DFT results

Formula & Space group & Functional & Result \\
\hline
monoclinic LiN6Na3Np2 & C2/m & r2SCAN & E_coh per atom 4.31 eV/atom; mass density 6.48 g cm⁻³; formation energy E_f calculated with spin–orbit coupling (SOC) -0.837 eV/atom \\
KNa3U2Se6 & C2/m & r2SCAN+rVV10 & E_coh per atom 4.21 eV/atom; mass density 5.40 g cm⁻³; formation energy E_f calculated with spin–orbit coupling (SOC) -1.496 eV/atom \\
orthorhombic FHg2Tl & Pmmn & r2SCAN+rVV10 & E_coh per atom 2.07 eV/atom; mass density 10.47 g cm⁻³; formation energy E_f calculated with spin–orbit coupling (SOC) -0.823 eV/atom \\
NpI3Cl & Cmcm & r2SCAN+rVV10 & E_coh per atom 3.45 eV/atom; mass density 5.26 g cm⁻³; formation energy E_f calculated with spin–orbit coupling (SOC) -1.325 eV/atom \\
K3Ce2VS6 & C2/m & r2SCAN+rVV10 & E_coh per atom 4.73 eV/atom; mass density 3.53 g cm⁻³ \\
monoclinic HfI2S2 & C2/m & r2SCAN+rVV10 & E_coh per atom 4.20 eV/atom; mass density 5.31 g cm⁻³; formation energy E_f calculated with spin–orbit coupling (SOC) -1.036 eV/atom \\
monoclinic Ba2CaSr6 & C2/m & r2SCAN & E_coh per atom 1.86 eV/atom; mass density 2.75 g cm⁻³ \\
Sr3Ca5 & P4mm & r2SCAN & E_coh per atom 1.96 eV/atom; mass density 2.01 g cm⁻³ \\
Li2BiNpTe4 & P2/m & r2SCAN+rVV10 & E_coh per atom 3.53 eV/atom; mass density 6.79 g cm⁻³; formation energy E_f calculated with spin–orbit coupling (SOC) -0.880 eV/atom \\
tetragonal NiPd6Zn & P4/mmm & r2SCAN & E_coh per atom 3.99 eV/atom; mass density 11.09 g cm⁻³ \\
tetragonal KLiO & P4/nmm & AFQMC & E_coh per atom 3.334 eV/atom \\
orthorhombic Ba3Cu & Cmcm & r2SCAN+rVV10 & E_coh per atom 2.63 eV/atom; mass density 4.20 g cm⁻³ \\
LaCoO3 & P-1 & r2SCAN & E_coh per atom 5.99 eV/atom \\
tetragonal NpO6ScTi & P42nm & r2SCAN & E_coh per atom 6.77 eV/atom; mass density 6.33 g cm⁻³; formation energy E_f calculated with spin–orbit coupling (SOC) -3.435 eV/atom \\
ThICl & P21/m & r2SCAN+rVV10 & E_coh per atom 4.69 eV/atom; mass density 6.87 g cm⁻³ \\
monoclinic Ba7Sr5 & C2/m & r2SCAN & E_coh per atom 1.93 eV/atom; mass density 3.19 g cm⁻³ \\